monoclinic CsHSO4
functional: r2SCAN
modulus of elasticity in shear: 8.2 GPa
Young's modulus (Y): 21.5 GPa
transverse contraction ratio: 0.31
density: 3.32 g/cm3
bulk modulus (K): 17.7 GPa
universal anisotropic index: 0.76
measured: density 3.352 g/cm³ (289 K)

Ti2CoIn in No. 12
functional: r2SCAN
modulus of elasticity in shear: 50.2 GPa
Young's modulus (Y): 131 GPa
transverse contraction ratio: 0.30
density: 6.69 g/cm3
bulk modulus (K): 111 GPa
universal anisotropic index: 0.73

Zr5Ge4 in P41212
functional: r2SCAN
modulus of elasticity in shear: 77.8 GPa
Young's modulus (Y): 195 GPa
transverse contraction ratio: 0.25
density: 7.13 g/cm3
bulk modulus (K): 132 GPa
universal anisotropic index: 0.08

TmFe4Si2 in Pnnm
functional: r2SCAN
modulus of elasticity in shear: 77 GPa
Young's modulus (Y): 196 GPa

CaLaPt2In4 in No. 38
functional: r2SCAN
modulus of elasticity in shear: 32.1 GPa
Young's modulus (Y): 85.0 GPa
transverse contraction ratio: 0.32
density: 9.17 g/cm3
bulk modulus (K): 79.2 GPa
universal anisotropic index: 1.1

YPS4 in No. 14
functional: r2SCAN+rVV10
modulus of elasticity in shear: 12.3 GPa
Young's modulus (Y): 31.6 GPa
transverse contraction ratio: 0.28
density: 2.90 g/cm3
bulk modulus (K): 21.2 GPa
universal anisotropic index: 3.1

SbP2O6F2 in No. 147
functional: r2SCAN+rVV10
modulus of elasticity in shear: 20.4 GPa
Young's modulus (Y): 48.8 GPa
transverse contraction ratio: 0.20
density: 3.51 g/cm3
bulk modulus (K): 25.4 GPa
universal anisotropic index: 1.5

NbV3Ga2C2 in No. 156
functional: r2SCAN
modulus of elasticity in shear: 123 GPa
Young's modulus (Y): 302 GPa
transverse contraction ratio: 0.23
density: 6.80 g/cm3
bulk modulus (K): 186 GPa
universal anisotropic index: 0.20

MgIr2Cu in C2/m
functional: r2SCAN
modulus of elasticity in shear: 76.0 GPa
Young's modulus (Y): 202 GPa
transverse contraction ratio: 0.33
density: 13.9 g/cm3
bulk modulus (K): 197 GPa
universal anisotropic index: 1.8

BaSr2Mg in No. 139
functional: r2SCAN
modulus of elasticity in shear: 8.9 GPa
Young's modulus (Y): 21.9 GPa
transverse contraction ratio: 0.23
density: 2.84 g/cm3
bulk modulus (K): 13.4 GPa
universal anisotropic index: 0.79

Ga9Ge2SiBiAs5 in No. 5
functional: r2SCAN
modulus of elasticity in shear: 28 GPa
Young's modulus (Y): 73 GPa

Ti5Ge4 in No. 62
functional: r2SCAN
modulus of elasticity in shear: 86 GPa
Young's modulus (Y): 214 GPa

CaZnNiF6 in P42nm
functional: r2SCAN+U
modulus of elasticity in shear: 32.2 GPa
Young's modulus (Y): 87.2 GPa
transverse contraction ratio: 0.35
density: 4.04 g/cm3
bulk modulus (K): 99.1 GPa
universal anisotropic index: 2.6

CeFeSi2 in No. 2
functional: r2SCAN
modulus of elasticity in shear: 76.0 GPa
Young's modulus (Y): 178 GPa
transverse contraction ratio: 0.17
density: 6.12 g/cm3
bulk modulus (K): 89.1 GPa
universal anisotropic index: 0.20

NiS2F2 in No. 2
functional: r2SCAN+rVV10
modulus of elasticity in shear: 22.5 GPa
Young's modulus (Y): 57.6 GPa
transverse contraction ratio: 0.28
density: 3.64 g/cm3
bulk modulus (K): 36.3 GPa
universal anisotropic index: 4.8

CaIr2Al3 in No. 63
functional: r2SCAN
modulus of elasticity in shear: 48.5 GPa
Young's modulus (Y): 126 GPa
transverse contraction ratio: 0.30
density: 7.72 g/cm3
bulk modulus (K): 98.5 GPa
universal anisotropic index: 1.4

La(CN2)F in No. 11
functional: r2SCAN
modulus of elasticity in shear: 39.4 GPa
Young's modulus (Y): 103 GPa
transverse contraction ratio: 0.31
density: 4.88 g/cm3
bulk modulus (K): 85.2 GPa
universal anisotropic index: 1.7

TlIn5S8 in C2/m
functional: r2SCAN
modulus of elasticity in shear: 18 GPa
Young's modulus (Y): 47 GPa

CaFeAl4 in No. 51
functional: r2SCAN
modulus of elasticity in shear: 57.2 GPa
Young's modulus (Y): 136 GPa
transverse contraction ratio: 0.19
density: 3.17 g/cm3
bulk modulus (K): 72.6 GPa
universal anisotropic index: 0.65

Pd2In2O7 in No. 227
functional: r2SCAN
modulus of elasticity in shear: 105 GPa
Young's modulus (Y): 271 GPa
transverse contraction ratio: 0.29
density: 7.49 g/cm3
bulk modulus (K): 213 GPa
universal anisotropic index: 0.02

CaRh5Sb2 in No. 71
functional: r2SCAN
modulus of elasticity in shear: 46.7 GPa
Young's modulus (Y): 126 GPa
transverse contraction ratio: 0.35
density: 9.07 g/cm3
bulk modulus (K): 139 GPa
universal anisotropic index: 0.60

ZrNi3Zn9 in No. 12
functional: r2SCAN
modulus of elasticity in shear: 65 GPa
Young's modulus (Y): 166 GPa

Pt9GaSn2 in No. 123
functional: r2SCAN
modulus of elasticity in shear: 71.4 GPa
Young's modulus (Y): 194 GPa
transverse contraction ratio: 0.36
density: 18 g/cm3
bulk modulus (K): 228 GPa
universal anisotropic index: 0.13

ZnGaAlSe4 in No. 82
functional: r2SCAN
modulus of elasticity in shear: 27.8 GPa
Young's modulus (Y): 69.0 GPa
transverse contraction ratio: 0.24
density: 4.69 g/cm3
bulk modulus (K): 44.8 GPa
universal anisotropic index: 0.84